Simulation summary

| Compound | Space group | Functional | Unit cell volume [Å³] | Number of atoms in the cell |
|---|---|---|---|---|
| Ru8B3 | P63/mmc | r²SCAN | 261.6 | 22 |